First-principles data

PdAu5Ni4 (space group Cmmm) | r2SCAN+rVV10 | density of states within about 0.2 eV of the Fermi level 0.943 states/eV per atom | spin polarisation near the Fermi level -66.90 % | largest spin moment on one atom 0.702 μB
AlNbTiW(110) slab (space group F$\bar{4}$3m), 11.2 Å film | r²SCAN | density of states within about 0.2 eV of the Fermi level 0.606 states/eV per atom
Cs$_{2}$F$_{5}$Zn (space group P4/mmm), -2% biaxial strain in the (001) plane | r²SCAN (remark: doubtful: the average over energy may be far from the value at the Fermi level itself, and can even change the other way) | density of states within about 0.2 eV of the Fermi level 0.849 states/eV per atom
Ag$_{2}$Pd$_{3}$Sn(010) slab (space group C2/m), 8.3 Å film | r²SCAN | density of states within about 0.2 eV of the Fermi level 0.429 states/eV per atom
alpha-elemental iron, -2.4% uniaxial strain along [111], other dimensions held | WC | density of states within about 0.2 eV of the Fermi level 0.936 states/eV per atom | mean Fermi velocity 4.352 10⁵ m/s | spin polarisation near the Fermi level 39.66 % | largest spin moment on one atom 2.070 μB; vs experiment: unstrained Fe (Im-3m): ordered moment = 2.18 μB (for Fe, spin moment, 3d plus 4s, neutron diffraction)
Sc3Ni2Zn (space group P4/mmm) | r²SCAN | density of states within about 0.2 eV of the Fermi level 0.596 states/eV per atom
Zr2InAs (space group R3m) | HSE06 | density of states within about 0.2 eV of the Fermi level 0.443 states/eV per atom | mean Fermi velocity 4.334 10⁵ m/s
Cd$_{3}$SSe$_{3}$Sn (space group I4mm), on the lattice of SnGe3SSe3 | HSE06 | density of states within about 0.2 eV of the Fermi level 0.096 states/eV per atom
TaB (space group Cmcm) | TM | density of states within about 0.2 eV of the Fermi level 0.211 states/eV per atom | mean Fermi velocity 6.567 10⁵ m/s
HfPtAg2 (space group I4/mmm), on the lattice of HfPtPd2 | SOGGA | density of states within about 0.2 eV of the Fermi level 0.437 states/eV per atom | mean Fermi velocity 4.623 10⁵ m/s
Cu$_{2}$GePd$_{3}$ (space group Cmmm) | PBEsol | density of states within about 0.2 eV of the Fermi level 0.268 states/eV per atom
N$_{2}$PbSiTi$_{4}$ (space group P$\bar{6}$m2), on the lattice of Ti4SnSiN2 | r2SCAN+SOC | density of states within about 0.2 eV of the Fermi level 0.605 states/eV per atom
Mn$_{2}$As (dimanganese arsenide) (space group F$\bar{4}$3m), (110) surface plane, 3.9 Å film | LDA (remark: doubtful) | density of states within about 0.2 eV of the Fermi level 0.988 states/eV per atom | spin polarisation near the Fermi level 13.67 % | largest spin moment on one atom 2.607 μB
Ag3Te2 (space group P-421m), (001) surface, 10.2 Å film | HSE06 | density of states within about 0.2 eV of the Fermi level 0.426 states/eV per atom
AlO$_{6}$ScTi$_{2}$ (space group R3) | r²SCAN | density of states within about 0.2 eV of the Fermi level 0.295 states/eV per atom | spin polarisation near the Fermi level 99.64 % | largest spin moment on one atom 0.840 μB
SrHfAu2Ga2 (space group P-6m2) | PBEsol | density of states within about 0.2 eV of the Fermi level 0.312 states/eV per atom | shear modulus (Hill average) 45.14 GPa | Young's modulus (Hill average) 115.1 GPa | elastic constant C11 197.8 GPa | elastic constant C12 94.60 GPa | elastic constant C13 30.14 GPa